Formula & Theory & Remark & Result \\
\hline
TaN on top of O-terminated diamond (100) & r2SCAN with HSE06 band edges & this method failed its lab check & n-type SBH 3.10 eV; p-type SBH 2.20 eV \\
ZrSiSe (001) (P4/nmm)/Zn$_2$V$_2$O$_7$ (110) (C2/m) stack & r2SCAN+rVV10 with HSE06 band edges & this method failed a lab check: a barrier's change between two metals on one substrate & n-type SBH 0.50 eV; p-type SBH 2.95 eV \\
VIr$_3$ (100) (Pm$\bar{3}$m)/SrTiO$_3$ (100) (Pm$\bar{3}$m) stack & r2SCAN+rVV10 with HSE06 band edges & this method failed a lab check: a barrier's change between two metals on one substrate & n-type SBH 0.483 eV; p-type SBH 2.85 eV \\
NbN (10$\bar{1}$0) (P$\bar{6}$m2)/C (100) (Fd$\bar{3}$m) stack & r2SCAN+rVV10 with HSE06 band edges & this method failed a lab check: a barrier's change between two metals on one substrate & n-type SBH 3.45 eV; p-type SBH 1.85 eV \\
Nb$_3$Si$_2$ (100) (P4/mbm)/AlN (10$\bar{1}$0) (P6$_3$mc) stack & r2SCAN+rVV10 with HSE06 band edges & this method failed a lab check: a barrier's change between two metals on one substrate & n-type SBH 2.44 eV; p-type SBH 3.20 eV \\
Zr$_2$Cu on top of AlGaN$_2$ (0001) & r2SCAN with HSE06 band edges & this method failed its lab check & n-type SBH 1.54 eV; p-type SBH 2.65 eV \\
Hf$_5$Si$_3$ on top of Si (100), with segregated Ti & r2SCAN with HSE06 band edges & this method failed its lab check & n-type SBH 0.27 eV; p-type SBH 0.85 eV \\
Sc$_2$Si$_2$O$_7$ (110) covered by Co (0001) & r2SCAN+rVV10 with HSE06 band edges & - & n-type SBH 1.96 eV \\